First-principles data

TaNbGe4 (C2/m) | r2SCAN meta-GGA | ΔE_hull: 81 meV per atom | crystal binding energy relative to isolated atoms: 5.18 eV per atom | DOS at E_F: 0.27 per eV per atom | γ_band: 3.90 mJ/(mol K²) | density ρ: 9.66 g/cm3 | formation energy with SOC: -0.195 eV per atom
CePtAl2 (Cmcm) | r2SCAN meta-GGA | ΔE_hull: 0.0 meV per atom | crystal binding energy relative to isolated atoms: 5.18 eV per atom | DOS at E_F: 0.59 per eV per atom | γ_band: 5.56 mJ/(mol K²) | density ρ: 7.79 g/cm3 | formation energy with SOC: -0.973 eV per atom